a learned potential, on a structure that the potential relaxed and DFT didn't predicts that Sc3B4C (P2/m) has a mean atomic volume of the structure optimised with a machine-learned potential and not with DFT of 10.41 Å³/atom, a ΔE_f with both energy and relaxation from an ML potential instead of DFT of -0.758 eV/atom and a ΔE_MLIP vs. competing phases (MLIP-relaxed, not DFT-relaxed) of 63 meV/atom.

a learned potential, on a structure that the potential relaxed and DFT didn't predicts that Ni4AlGe3 (R3) has a mean atomic volume of the structure optimised with a machine-learned potential and not with DFT of 12.40 Å³/atom, a ΔE_f with both energy and relaxation from an ML potential instead of DFT of -0.333 eV/atom and a ΔE_MLIP vs. competing phases (MLIP-relaxed, not DFT-relaxed) of 80 meV/atom.